Computed values

Formula, Space group, Case, Functional, Result
ScPtF6, P-1, -, DFT-PBEsol, minimum optical phonon frequency ω_min at the Γ point (imaginary modes negative) 91.16 cm⁻¹
VMn2Si, #225, 7.5 GPa, DFT-r2SCAN, minimum optical phonon frequency ω_min at the Γ point (imaginary modes negative) 279.1 cm⁻¹
K2ThCu2S4, C2/m, at 3 GPa, DFT-HSE06, minimum optical phonon frequency ω_min at the Γ point (imaginary modes negative) 79.12 cm⁻¹
Y2FeZnC, P4/mmm, +2.4% uniaxial strain along [110], DFT-PBEsol, minimum optical phonon frequency ω_min at the Γ point (imaginary modes negative) 41.30 cm⁻¹
In2GaAlO6, #187, +2.4% biaxial strain parallel to (0001), DFT-PBEsol, minimum optical phonon frequency ω_min at the Γ point (imaginary modes negative) 88.22 cm⁻¹; mean κ_lat (T = 300 K) 13.90 W/mK; κ_lat ⊥ c at 300 K 13.92 W/mK; κ_ph ∥ c at 300 K 13.86 W/mK; Tr(κ_L)/3 at 300 K with zero isotopic mass variance 13.93 W/mK
KAgSe, #129, -, DFT-HSE06, minimum optical phonon frequency ω_min at the Γ point (imaginary modes negative) 50.59 cm⁻¹
TiGeSi2O8, #71, "under biaxial strain of +1.6% in the (001) plane, other dimensions fixed", DFT-PBEsol, minimum optical phonon frequency ω_min at the Γ point (imaginary modes negative) 115.1 cm⁻¹; average ε_∞ 4.912; polarization-averaged long-wavelength refractive index 2.216
ZrSi2CGe2, #44, +3% biaxial strain parallel to (100), PET-OMat-S (machine-learned potential), minimum optical phonon frequency ω_min at the Γ point (imaginary modes negative) 59.46 cm⁻¹
Cu4SnSb10, #160, -, DFT-r2SCAN, minimum optical phonon frequency ω_min at the Γ point (imaginary modes negative) 25.79 cm⁻¹
CsLiTe, #129, -, DFT-PBEsol, minimum optical phonon frequency ω_min at the Γ point (imaginary modes negative) 48.43 cm⁻¹; average ε_∞ 4.861; polarization-averaged long-wavelength refractive index 2.205; double refraction (n_e − n_o) -0.112
Co2RuSi2, #139, +2% biaxial strain parallel to (001), PET-OMat-S (machine-learned potential), minimum optical phonon frequency ω_min at the Γ point (imaginary modes negative) -66.01 cm⁻¹
RbScO2, #194, +2% [1-100] uniaxial strain, CAM-B3LYP, minimum optical phonon frequency ω_min at the Γ point (imaginary modes negative) 67.57 cm⁻¹
Y2PtNi, P4/mmm, -, HSE12, minimum optical phonon frequency ω_min at the Γ point (imaginary modes negative) 83.02 cm⁻¹
RbNa4CuO2Se, #123, same cell size and shape as KNa4CuO2Se, DFT-r2SCAN, minimum optical phonon frequency ω_min at the Γ point (imaginary modes negative) 61.78 cm⁻¹; average ε_∞ 3.409; polarization-averaged long-wavelength refractive index 1.846
TiNbMo6, #123, -, DFT-PBEsol, "minimum optical phonon frequency ω_min at the Γ point (imaginary modes negative) 148.8 cm⁻¹; ρ_ab (phonon-limited, 300 K) 6.002 μΩ cm; phonon resistivity ρ_ph parallel to c at T = 300 K 5.939 μΩ cm; λ_ep 0.308; electron mean free path (EMFP) at 300 K 12.88 nm"
InAlN2, R-3m, at 3 GPa, DFT-r2SCAN, minimum optical phonon frequency ω_min at the Γ point (imaginary modes negative) 196.3 cm⁻¹; κ_lat ⊥ c at 300 K 15.02 W/mK
Mg7HgO8, #65, -, PET-OMAD-S (machine-learned potential), minimum optical phonon frequency ω_min at the Γ point (imaginary modes negative) 79.82 cm⁻¹; mean κ_lat (T = 300 K) 4.919 W/mK; Tr(κ_L)/3 at 300 K with zero isotopic mass variance 5.010 W/mK
SrCa2Al, P4/mmm, -, PET-OMat-S (machine-learned potential), minimum optical phonon frequency ω_min at the Γ point (imaginary modes negative) 63.49 cm⁻¹
Y2LuAlO, #123, 15 GPa, MACE-MPA-0 (machine-learned potential), minimum optical phonon frequency ω_min at the Γ point (imaginary modes negative) 101.4 cm⁻¹
Pt2Si, I4/mmm, -1.2% biaxial strain in the (100) plane, HSE12, minimum optical phonon frequency ω_min at the Γ point (imaginary modes negative) 152.2 cm⁻¹
K2PbHfTe4, P2/m, -, SevenNet-0 (machine-learned potential), minimum optical phonon frequency ω_min at the Γ point (imaginary modes negative) 26.38 cm⁻¹
RhCuTe4, #10, +1.6% [100] uniaxial strain, DFT-PBEsol, minimum optical phonon frequency ω_min at the Γ point (imaginary modes negative) 65.57 cm⁻¹
Li4SrAs2, #166, -, DFT-PBEsol, minimum optical phonon frequency ω_min at the Γ point (imaginary modes negative) 89.35 cm⁻¹
TeSO6, #148, -, PET-MAD-S 1.6 (machine-learned potential), minimum optical phonon frequency ω_min at the Γ point (imaginary modes negative) 259.4 cm⁻¹